Sn2InPt9 in P4/mmm | r2SCAN | DOS at E_F with SOC 0.44 per eV per atom
CuBS2 in I-42d | r2SCAN (remark: signs depend on the cell's orientation) | ionic Pockels coefficient r41 -0.27 pm/V | ionic Pockels coefficient r63 0.13 pm/V
TlAl7Cr8Sb8O48 in Cmm2 | r2SCAN | theoretical E_g 0.37 eV
Au2O7Se2 in Pba2 | r2SCAN with spin–orbit coupling (remark: The undoped crystal's own electrons and holes change the coefficient by 10 μV/K or more up to 10¹⁸ per cm³ at 900 K, and the second set's often at heavier doping and lower temperature too. Those values hang on the gap, and on giving electrons and holes the same relaxation time. r2SCAN usually makes a gap too narrow. HSE06 gives these bands a gap of 3.03 eV; The holes are so heavy that they may hop rather than move in bands, which the calculation assumes) | thermopower S (undoped, a direction, 900 K) -883 μV K⁻¹ | intrinsic Seebeck coefficient along the b axis at 900 K -1024 μV K⁻¹ | thermoelectric power of the undoped crystal parallel to the c axis at 900 K -952 μV K⁻¹
BaTaP2O8 in C2/m | r2SCAN | elastic constant C44 45.6 GPa | elastic constant C55 34.5 GPa | elastic constant C66 33.6 GPa | elastic constant C15 -13.2 GPa | elastic constant C25 -18.8 GPa | elastic constant C35 -6.8 GPa
ordered K1.25Na0.75MoO4 in P1, oxygen vacancy defect, site 1a at 0.76 0.05 0.67 | r2SCAN with HSE06 band edges (remark: further charges may be stable) | zero-phonon energy for hole capture at a centre of charge 0 3.77 eV | relaxation energy for hole capture in charge state 0 1.59 eV | emission peak energy for radiative hole capture in charge state 0 2.18 eV | photoluminescence linewidth at 300 K for recombination of a valence-band hole with the defect in charge state 0 0.72 eV
Pb4NaS5(001) surface in I4/m | r2SCAN+rVV10 | E_surf 0.39 J/m^2
ZnRh5 in C2/m | r2SCAN (remark: metallic, and in good metals electrons carry most of the heat) | bulk modulus divided by modulus of rigidity 2.13 | longitudinal acoustic velocity 5.88 km s⁻¹ | transverse sound velocity 3.16 km s⁻¹ | average sound velocity 3.53 km s⁻¹ | Θ_D 439 K | amorphous limit of the lattice thermal conductivity 1.2 W/(m K)
WMnSr2O6 in P21/c, +1.6% biaxial strain in the (100) plane | HSE06 (remark: not the ground state) | magnetic moment per atom 0.50 μ_B/atom
silver indium disulfide (AgInS2) in R-3m | r2SCAN | sulfur electric field gradient (V_zz) 2.70 ×10²¹ V/m² | electric field gradient asymmetry η at the sulfur nucleus 0.00 | abs(C_Q) for S 4.53 MHz | max. NQR freq. (S) 2.26 MHz
AuNb4C3 in P63/mmc | r2SCAN | bulk modulus K 243 GPa
HfGeO4 in I41/a, N on O's site, in the growth that favours it most | r2SCAN with HSE06 band edges (remark: further charges may be stable) | formation energy in the +3 charge state with the Fermi level at the valence band maximum -0.98 eV | formation energy in the +1 charge state with the Fermi level at the valence band maximum 1.50 eV | formation energy in the 0 charge state with the Fermi level at the valence band maximum 2.98 eV | formation energy in the -1 charge state with the Fermi level at the valence band maximum 5.34 eV
ferrous dititanate (FeTi2O5) in C2/c | r2SCAN+U shifted to the HSE06 gap | real part of the refractive index at 589 nm with the electric field 41° off the a axis 2.64 | principal index of refraction at λ = 589 nm with vibration direction 20° from c 2.77 | refractive index n_b at 589 nm 3.03
ScAuIn in P-62c | r2SCAN | bandgap calculated with spin–orbit coupling (SOC) 0.00 eV
Cu6PdGe2 in Immm | r2SCAN | number of 4p electrons per germanium atom in filled states 3.3 | band center ε_4p − E_F of occupied Ge states -4.08 eV
Ba2NiIrO6 in Fm-3m | r2SCAN+U | theoretical smallest direct band-gap energy E_g,dir 0.79 eV | bandgap calculated with spin–orbit coupling (SOC) 0.66 eV
H-LaBO3 in P21/m, La vacancy | r2SCAN with HSE06 band edges (remark: further charges may be stable) | zero-phonon transition energy for electron capture by the q = -2 defect 4.34 eV | Franck–Condon shift for electron capture at charge -2 1.57 eV | average phonon energy for electron capture in charge state -2 77 meV | classical CC-diagram barrier to nonradiative electron trapping by a defect of charge -2 1.22 eV | E_em (radiative e⁻ capture, initial charge -2) 2.77 eV | emission FWHM at 300 K for electron capture in charge state -2 0.86 eV
MgCa2Li4Si2N6 in C2/m, oxygen substituting for nitrogen, site 8j at 0.18 0.14 0.25, in the growth that favours it most | r2SCAN with HSE06 band edges (remark: further charges may be stable) | defect formation energy at mid-gap 0.81 eV
C10H5ClO3 in P-1 | r2SCAN+rVV10 | chlorine electric field gradient (V_zz) 34.7 ×10²¹ V/m² | electric field gradient asymmetry η at the chlorine nucleus 0.13 | abs(C_Q) for Cl 68.5 MHz | max. NQR freq. (Cl) 34.4 MHz
CsAu4Ga4 in I4/m | r2SCAN | magnetic moment per atom 0.00 μ_B/atom
Hf6As2S in C2/m | r2SCAN | R at λ = 450 nm 48 % | R at λ = 550 nm 50 % | R at λ = 633 nm 52 % | R at λ = 650 nm 52 %
SiAsS in P-1, holes | r2SCAN with spin–orbit coupling | thermoelectric power (TEP) at 600 K with doping of 1e+18 per cubic centimetre 634 μV K⁻¹ | thermoelectric power (TEP) at 600 K with doping of 1e+19 per cubic centimetre 436 μV K⁻¹ | thermoelectric power (TEP) at 600 K with doping of 1e+20 per cubic centimetre 242 μV K⁻¹ | thermoelectric power (TEP) at 600 K with doping of 1e+21 per cubic centimetre 80 μV K⁻¹
Al5InSr5 in P-6m2 | r2SCAN | shear modulus of elasticity 21.8 GPa | E 54.5 GPa | Poisson ratio 0.25 | crystallographic density D_x 3.55 g/cm3 | hydrostatic bulk modulus 36.4 GPa | Ranganathan–Ostoja-Starzewski anisotropy index 0.17
KLuSe2 in P-3m1, +2% biaxial strain in the (10-10) plane, other dimensions held | HSE06 | theoretical E_g 2.93 eV
KNaTl2Cl8 in I-4 | r2SCAN+rVV10 | energy above hull (E_hull) 12 meV atom⁻¹ | cohesive energy of the solid 2.81 eV atom⁻¹ | crystallographic density D_x 3.78 g/cm3 | formation energy with SOC -1.362 eV atom⁻¹
NaZn5 in P6/mmm | r2SCAN | imaginary dielectric function ε_2 (interband only) at 0.5 eV 44 | imaginary dielectric function ε_2 (interband only) at 0.75 eV 48 | imaginary dielectric function ε_2 (interband only) at 1 eV 58 | imaginary dielectric function ε_2 (interband only) at 1.25 eV 54 | imaginary dielectric function ε_2 (interband only) at 1.5 eV 36 | imaginary dielectric function ε_2 (interband only) at 2 eV 11
UCuKTe3 in Cmcm | r2SCAN+rVV10 | number of 3p electrons per potassium atom in filled states 6.0 | centroid of the occupied K 3p PDOS (E_VBM = 0) -14.07 eV | number of 3d electrons per copper atom in filled states 9.8 | centroid of the occupied Cu 3d PDOS (E_VBM = 0) -2.18 eV | number of 6d electrons per uranium atom in filled states 2.5 | number of 5f electrons per uranium atom in filled states 3.0
MnFe14Ga in Cmmm | r2SCAN | crystallographic density D_x 7.87 g/cm3
ReYNSeF2 in P1 | r2SCAN+rVV10 | E_f -2.07 eV atom⁻¹
In3Al3Sb2As4 in P3m1, -1% biaxial strain in the (11-20) plane | r2SCAN | theoretical lowest direct bandgap 0.573 eV
pre-perovskite lead(II) titanate(001) surface in I4/m, outermost layer PbTiO3, subsurface PbTiO3 | r2SCAN | direction-averaged surface stress (tensile positive) 0.3 N/m
GaCu6Ca12 in Im-3 | r2SCAN | R at λ = 450 nm 53 % | R at λ = 550 nm 64 % | R at λ = 633 nm 60 % | R at λ = 650 nm 60 %